First-principles data

We ran r2SCAN on Au5Ba7 (C2/m, #12) and found that its net magnetic moment per formula unit is 0.00 μB. When Au4Mn3 (I4/mmm, #139) is calculated with r2SCAN, the net magnetic moment per formula unit is 0.00 μB. When Ti2FeKSe5 (P2_1/m, #11) is calculated with r2SCAN, the total spin moment is 0.00 μB per formula unit. When CoPt7 (I4/mmm) is calculated with vdW-DF2 (remark: another spin order may be lower), the net magnetic moment is 3.21 μB per formula unit.